Compound, Symmetry, System, Functional, Computed band gap Eg [eV], experimental value
LuGa3Al2, P-3m1, -, MS2, 0.00, -
K2RaNb2O7, I4/mmm, -, r²SCAN, 1.76, -
KScSeS, R3m, -, HSE06+D3, 2.31, -
Ni21Pt2B6, Fm-3m, -, r²SCAN, 0.00, -
Mg3Pd7Si4, C2/m, -, r²SCAN, 0.00, -
C16H10HgN4O2, P-1, at p = 1.5 GPa, rVV10, 1.60, -
CeGaBr, P-3m1, -, HSE06, 0.12, -
K2AlF5, P4/mmm, -, GW (G0W0@r2SCAN), 11.56, -
ordered Ta0.75Nb1.25Mo, I4/mmm, -, HSE06, 0.00, -
CaMgSe2, R3m, -, HSE06, 3.06, -
tetragonal CaTiO3, -, under +0.75% shear between [100] and [001], HSE06, 3.81, "unstrained CaTiO3 (orthorhombic, Pnma): band gap = 3.6 eV"
Zr2Ni2Sb, P4/mbm, -, r²SCAN, 0.00, -
Rb3KCaCl6, R-3c, -, HSE06, 6.57, -
Cs2Pu3RuO12, C2/m, -, HSE06, 1.79, -
SbPO4, Cmcm, -, HSE06, 4.97, -
Sc5Sb4S, I4/mmm, "(100)-oriented surface, thickness t = 8.1 Å", r2SCAN+D3(BJ)-ATM+SOC, 0.00, -